We ran r2SCAN on Ho3Ir2Ge3 (space group Cmcm, no. 63) and found that its Bader partial charge averaged over Ho sites is 1.61 e, its Bader partial charge averaged over Ir sites is -1.55 e and its Bader partial charge averaged over Ge sites is -0.58 e.
When a Ca atom occupying a Ni lattice site in nickel(II) orthosilicate (Ni2SiO4) (space group Fd-3m, no. 227) (substitution level 1/16) is calculated with revPBE0, the calculated maximum gap around the Fermi energy is 5.396 eV, the calculated energy separation between the highest filled and lowest empty states is 5.396 eV, the total magnetic moment per cell is 30 μB and the maximum spin magnetic moment on a single atom is 1.754 μB.
We ran r2SCAN on CoCr2Se4 (space group C2/m, no. 12) (temp. 600 K) and found that its median heat-carrier MFP is 9.6 nm, its median vg (heat carriers) is 2.5 km/s and its median τ of heat-carrying phonons is 3.5 ps.
When Bi2VO5 (space group Ama2, no. 40) is calculated with r2SCAN+U (remark: has imaginary modes; without LO-TO splitting), the top zone-centre optical mode is 941 cm^-1.
When KBiGeO4 (space group P21/m, no. 11) is calculated with HSE06, the calculated E_gap is 4.23 eV.
We ran r2SCAN on CeNiIn4 (space group Cmcm, no. 63) and found that its volume scaling exponent of the magnetic moment is 0.48 and its hydrostatic bulk modulus is 71.6 GPa.
We ran r2SCAN+rVV10 on GaRhSe3 (space group Pnma, no. 62) and found that its lattice vibrational free energy at 50 K is 32 meV/atom, its lattice vibrational free energy at 100 K is 28 meV/atom, its lattice vibrational free energy at 200 K is 10 meV/atom, its lattice vibrational free energy at 298 K is -19 meV/atom, its lattice vibrational free energy at 600 K is -151 meV/atom and its lattice vibrational free energy at 1000 K is -385 meV/atom.
We ran r2SCAN on Ti8FeGa2 (space group Immm) and found that its largest sphere-integrated spin magnetic moment is 0.95 μB.
When Si2TeS2 (space group Cc, no. 9) is calculated with r2SCAN's bands fitted to HSE06's (with spin-orbit coupling), the input bandgap (HSE06+SOC) is 2.18 eV.
We ran r2SCAN on Ru5Rh (space group Cm, no. 8) and found that its reflectivity (450 nm) is 73 %, its reflectivity (550 nm) is 72 %, its reflectivity (633 nm) is 69 % and its reflectivity (650 nm) is 69 %.
When Cu2CoSn (space group R3m, no. 160) (under an applied pressure of 2.5 GPa) is calculated with r2SCAN, the electronic DOS in a window of about ±0.2 eV centered on the Fermi energy is 0.414 states/eV per atom, the degree of spin polarisation around EF is -42.58 % and the maximum spin magnetic moment on a single atom is 1.850 μB.
We ran HSE06 on titanium borate (TiBO3) (space group C2/c, no. 15) and found that its largest unsigned sphere-projected magnetic moment among titanium sites is 0.74 μB.
We ran optPBE-vdW on Mg2BeHgZn2S6 (space group C2, no. 5) and found that its electron band mass is 0.22 m0.
We ran r2SCAN on Mg8Sn3Si (space group Pm-3m) and found that its E_hull is 14 meV/atom, its E_coh is 2.58 eV/atom, its density is 3.26 g/cm³ and its ΔHf (incl. SOC) is -0.233 eV/atom.
We ran DD-RSH-CAM on LiAgCrO4 (space group I-4, no. 82) and found that its calculated Eg^dir is 4.159 eV.
We ran r2SCAN+U on Ba2CeUO6 (space group C2/m, no. 12) and found that its volume per atom is 17.4 A^3/atom.
We ran r2SCAN+SOC on Li2In2TeSe3 (space group C2, no. 5) and found that its spin-orbit split-off energy is 0.52 eV, its energy separation of the spin-split valence bands is 0.00 meV, its valence-band spin-splitting coefficient α is 0.20 eV Å, its conduction-electron spin splitting is 0.00 meV and its SOC-induced spin-splitting parameter α (conduction band) is 0.24 eV Å.
When Heusler Ru2CrGe is calculated with r2SCAN, the lattice vibrational free energy at 50 K is 39 meV/atom, the lattice vibrational free energy at 100 K is 37 meV/atom, the lattice vibrational free energy at 200 K is 24 meV/atom, the lattice vibrational free energy at 298 K is 1 meV/atom, the lattice vibrational free energy at 600 K is -112 meV/atom and the lattice vibrational free energy at 1000 K is -321 meV/atom.
We ran r2SCAN+rVV10 with HSE06 band edges on N on As's site in RbGe3As3 (space group Pnma) (site 4c at 0.12 0.25 0.42, in the growth that favours it most) and found that its formation energy (charge 0, Fermi level at VBM) is 1.74 eV and its formation energy (charge -2, Fermi level at VBM) is 4.38 eV.
We ran r2SCAN+rVV10 with HSE06 band edges on Au(110) on top of CaMg2N2(10-11), lattice match 3 (remark: this method failed a lab check: a barrier's change between two metals on one substrate) and found that its n-type Schottky barrier height is 2.15 eV and its p-type Schottky barrier height is 1.16 eV.
When Sn-119 Moessbauer spectrometry of AcRhSnO6 (space group P-31c, no. 163) is calculated with r2SCAN, the Sn Mössbauer isomer shift with respect to CaSnO3 or SnO2 is 0.29 mm/s, the ΔEQ(Sn) is -0.35 mm/s, the tin electric field gradient (Vzz) is 4.26 ×10²¹ V/m² and the ηQ(Sn) is 0.00.
We ran r2SCAN+U on FeIn(BO3)2 (space group R-3, no. 148) and found that its root-mean-square displacement of Fe along one axis at 298 K is 0.062 Å, its root-mean-square displacement of In along one axis at 298 K is 0.062 Å, its root-mean-square displacement of B along one axis at 298 K is 0.066 Å and its root-mean-square displacement of O along one axis at 298 K is 0.073 Å.
When PdFe5B2 (space group Immm) is calculated with RPA@PBEsol (remark: doubtful: it includes the strain energy of another functional's geometry), the E_f is -0.07 eV/atom.
We ran r2SCAN+SOC on SrCoNi (space group Imma, no. 74) and found that its local orbital moment on Ni for spin quantisation along the c axis is 0.021 μB and its local orbital moment on Co for spin quantisation along the c axis is 0.082 μB.
When an Al atom occupying a Zn lattice site in AgCuZnSnTe4 (space group I-4, no. 82) is calculated with HSE06, the (1+/0) donor level above the valence band is 0.44 eV and the (1+/0) donor level below the conduction band is 0.00 eV.
When a (10-1)-oriented NaSr2OsO6 surface (space group P21/c, no. 14) (top layer O, then O and O) is calculated with r2SCAN, the tensile surface stress τ averaged over in-plane directions is 0.0 N/m.
We ran r2SCAN+rVV10 on La8SbAs3Te4 (space group R-3m, no. 166) and found that its La 5d electron count per atom (filled states) is 2.1, its La 4f electron count per atom (filled states) is 0.2, its centroid of the occupied La 4f PDOS (EF = 0) is -2.19 eV, its Sb 5s electron count per atom (filled states) is 1.4, its centroid of the occupied Sb 5s PDOS (EF = 0) is -9.30 eV and its Sb 5p electron count per atom (filled states) is 3.7.
When Ba3Ca2Si2N6 (space group C2/c) (at 600 K) is calculated with r2SCAN, the cubic anharmonic force as a percentage of the harmonic force at classical thermal displacements is 21, the 100 × τ_4ph⁻¹/τ_total⁻¹ for heat-carrying modes is 12 and the coherences' conductivity κC as a percentage of total lattice thermal conductivity is 28.
We ran r2SCAN on a (100)-oriented Ti7P4 surface (space group C2/m, no. 12) (top layer Ti, then Ti and TiP) and found that its tensile surface stress τ averaged over in-plane directions is 0.9 N/m.
We ran r2SCAN+U on K2TlMoF6 (space group P21/c, no. 14) and found that its volume per atom is 18.2 A^3/atom.
We ran r2SCAN+rVV10 on strontium tetrafluoroborate (Sr(BF4)2) (space group P-3m1, no. 164) and found that its dE_g/dP is 111 meV/GPa, its calculated volume deformation potential of the band gap aV is -2.87 eV, its calculated dE_g^dir/d ln V is -4.01 eV and its hydrostatic bulk modulus is 25.8 GPa.
We ran PBEsol on LiCuGa2Se2S2 (space group C2) and found that its hole eff. mass (directional harmonic avg.) is 0.410 m0, its Hill shear modulus is 26.28 GPa, its aggregate Young's modulus Y (VRH) is 68.67 GPa, its highest Γ-point phonon frequency of the simulation cell is 410.9 cm^-1, its energy of mixing ΔE_mix (reference states: LiCuGa2Se4 and LiCuGa2S4, both in space group I-4) is 4.490 meV/atom and its ν (Hill average) is 0.306.